LiCmO₂ in P2₁/c, no. 14
functional: r2SCAN
volume of the conventional unit cell (16 atoms): 193.1 Å³

CsAgC₂ in P4₂/mmc, no. 131
functional: PET-OMAD-S (machine-learned potential)
volume of the conventional unit cell: 235.5 Å³
number of atoms in the cell: 8

ZrMoS₄ in P6̄m2, no. 187
functional: rev-vdW-DF2
volume of the conventional unit cell (6 atoms): 119.3 Å³
volume per atom: 19.88 Å³

Co₂Pt₆Ni in Fmmm, no. 69
functional: r2SCAN
volume of the conventional unit cell: 502.4 Å³
number of atoms in the cell: 36
volume per atom: 13.95 Å³

Zn₂GeTe₄ in I4̄2m, no. 121
functional: PET-OMAD-S (machine-learned potential)
volume of the conventional unit cell: 415.2 Å³
number of formula units Z: 2

GaAl₂Sb₃ in Cm, no. 8
functional: PET-OMAD-S (machine-learned potential)
volume of the conventional unit cell: 694.3 Å³
number of formula units Z: 4

NaAgGaBO₄ in I4̄, no. 82
functional: r2SCAN
volume of the conventional unit cell: 175.0 Å³
number of formula units Z: 2

RaSr₃Cl₈ in I4/mmm, no. 139
functional: r²SCAN+rVV10
volume of the conventional unit cell (Z = 2): 712.6 Å³

Sc3GaO6 in R-3
functional: r2SCAN
volume of the conventional unit cell (hexagonal axes, 60 atoms): 682.2 Å³

Al5SiS4 in I4/m
functional: PBEsol
volume of the conventional unit cell (Z = 2): 336.3 Å³
volume per atom: 16.81 Å³

lanthanum iodide in Pmmn, no. 59
functional: r2SCAN
volume of the conventional unit cell: 1116 Å³
number of atoms in the cell: 24

TiIrCuIn in F4̄3m, no. 216
functional: optB88-vdW
volume of the conventional unit cell: 255.4 Å³
number of atoms in the cell: 16